Simulation summary

| Compound | Symmetry | Case | Method | Result |
|---|---|---|---|---|
| Fe₄CoIn₂ | No. 166 | under uniaxial strain of +1.5% in the [0001] direction | PBEsol | volume per atom 13.5 Å3/atom |
| Nb₂MoTe₆ | No. 12 | - | r2SCAN+rVV10 | CIELAB lightness 71; CIELAB a* -2; CIE 1976 b* coordinate 1; CIELAB chroma 2 |
| Ba₂AgGa₃Al₄ | No. 115 | - | r2SCAN | Ba 5d partial density of states at the Fermi level per eV per Ba atom 0.41; Ag 4d partial density of states at the Fermi level per eV per Ag atom 0.075; Ga 4s partial density of states at the Fermi level per eV per Ga atom 0.017; Ga 4p partial density of states at the Fermi level per eV per Ga atom 0.27; Al 3p partial density of states at the Fermi level per eV per Al atom 0.32 |
| Li₂CaTa₂O₇ | No. 63 | n-type carriers | HSE06 + SOC | thermopower at 600 K for a doping level of 1e+18 cm⁻³ -594 μV K⁻¹; thermopower at 600 K for a doping level of 1e+19 cm⁻³ -396 μV K⁻¹; thermopower at 600 K for a doping level of 1e+20 cm⁻³ -205 μV K⁻¹; thermopower at 600 K for a doping level of 1e+21 cm⁻³ -48 μV K⁻¹ |
| SrCaAu2P2 | P-3m1 | - | PBEsol | G_VRH 42.53 GPa; polycrystalline Young's modulus (Hill) 107.5 GPa; c11 180.5 GPa; c12 75.61 GPa; c13 33.74 GPa; c33 92.08 GPa |
| Ca₃N₂ | No. 12 | - | r2SCAN | r.m.s. amplitude of vibration of calcium parallel to the a axis at 298 K 0.102 Å; square root of the b-axis mean-square displacement of Ca at 298 K 0.098 Å; u_rms,∥c(Ca, 298 K) 0.093 Å; r.m.s. amplitude of vibration of nitrogen parallel to the a axis at 298 K 0.105 Å; square root of the b-axis mean-square displacement of N at 298 K 0.094 Å; u_rms,∥c(N, 298 K) 0.099 Å |
| VPd2Pt5 | Pbam | - | r2SCAN | N(EF) with SOC 1.00 per eV per atom |
| Ag₂SnTe₂S | No. 36 | - | r2SCAN+rVV10 | phonon free energy at 50 K 20 meV atom⁻¹; phonon free energy at 100 K 11 meV atom⁻¹; phonon free energy at 200 K -20 meV atom⁻¹; phonon free energy at 298 K -63 meV atom⁻¹; phonon free energy at 600 K -237 meV atom⁻¹; phonon free energy at 1000 K -527 meV atom⁻¹ |
| BaHgSe2 | Pmc21 | Hg vacancy, site 2b at 0.5 0.14 0.51 | r2SCAN+rVV10 with HSE06 band edges | unpaired electron count at charge +4 0.00; unpaired electron count at charge +2 0.00; unpaired electron count at charge -1 1; unpaired electron count at charge -2 0.00 |
| Rb₃Ce₂AcS₆ | No. 12 | - | r2SCAN+rVV10 | avg. Bader charge (Rb) 0.80 e; avg. Bader charge (Ce) 1.89 e; avg. Bader charge (Ac) 2.06 e; avg. Bader charge (S) -1.37 e |
| zinc-blende InP | - | Hᵢ-Zn_In complex | HSE06 | complex binding energy (Zn_In′ + Hᵢ• → (Zn_In-Hᵢ)×, positive if bound) 0.87 eV |
| Ir₂PtNi | No. 119 | - | r2SCAN+rVV10 | volume per atom 13.5 Å3/atom |